Computed values

[HSE12s+SOC] MoP (P63/mmc): volume of the conventional unit cell = 56.09 Å³, number of atoms in the cell = 4
[DFT (r2SCAN)] neodymium oxide bromide (NdOBr) (No. 129): volume of the conventional unit cell (6 atoms) = 129.4 Å³
[DFT (r2SCAN)] NaTm(SO₄)₂ (No. 11): volume of the conventional unit cell = 297.1 Å³, number of atoms in the cell = 24
[hybrid DFT (HSE06)] chalcopyrite MgSnAs2 (I-42d): volume of the conventional unit cell (Z = 4) = 441.1 Å³